Computed values

With optB86b-vdW, we obtain for LuSi (Cmcm) a volume of the unit cell of 157.8 Å³ and a number of atoms in the cell of 8.

With r²SCAN+D4, we obtain for rock-salt YbS (Fm-3m) a volume of the unit cell (8 atoms) of 169.5 Å³.

Calculations on Cu3Ir2Pt (P-6m2, no. 187) with optB88-vdW yield a volume of the unit cell (6 atoms) of 82.60 Å³.

With r²SCAN, we obtain for Co2CsAsTe (I4mm, no. 107) a volume of the unit cell of 255.1 Å³ and a number of formula units Z of 2.

With PBEsol, we obtain for BiScSr2O6 (P4/mmm, no. 123) a volume of the unit cell (10 atoms) of 140.4 Å³ and a volume per atom of 14.04 Å³.

Calculations on SrCaAu2Pb2 (P-3m1) with OFR2 yield a volume of the unit cell of 155.5 Å³ and a number of atoms in the cell of 6.

With HSE06, we obtain for HgBe3S4 (P-43m, no. 215) a volume of the unit cell (8 atoms) of 135.1 Å³.

With HSE06+D3, we obtain for ZnBaCl4 (Pnna, no. 52) a volume of the unit cell (24 atoms) of 662.9 Å³ and a volume per atom of 27.62 Å³.